Calculated properties

Crystal, Symmetry, Theory, Result
Dy1 O1 S2 Sb1, Pmn2_1, DFT (r2SCAN), volume of the unit cell 209.3 Å³; number of atoms in the cell 10
Cr1 Te4 V2, Cm, r2SCAN+rVV10, cell volume (14 atoms) 340.8 Å³; volume per atom 24.34 Å³
Nb1 O5 Ta1, Cm, r2SCAN+D4, unit cell volume (14 atoms) 193.9 Å³
B1 Mg3 N3, P6_3/m, PET-OMat-S (machine-learned potential), volume of the conventional unit cell (14 atoms) 144.8 Å³
spinel CdAl2S4, Fd-3m, DFT (PBEsol), cell volume (56 atoms) 1077 Å³; volume per atom 19.24 Å³
In3 O2 Sr9, P-3m1, DFT (r2SCAN), unit-cell volume 442.4 Å³; number of formula units Z 1; volume per atom 31.60 Å³
As4 Au1 Zr2, P-4m2, DFT-LDA, cell volume V (Z = 1) 130.9 Å³
SiHF3, Cmc21, SevenNet-0+D3(BJ) (machine-learned potential), cell volume (20 atoms) 325.8 Å³; volume per atom 16.29 Å³
zinc-blende CdTe, F-43m, DFT (PBEsol), conventional cell volume (8 atoms) 273.2 Å³
Al2 Co1 Ga1, P-3m1, DFT (r2SCAN), volume of the conventional unit cell 67.32 Å³; number of atoms in the cell 4
spinel CdIn2Se4, -, r2SCAN+rVV10, unit cell volume 1476 Å³; number of formula units Z 8; volume per atom 26.35 Å³
Cs1 Pd1 Sb1, P4/nmm, r2SCAN+rVV10, unit-cell volume (Z = 2) 191.6 Å³; volume per atom 31.94 Å³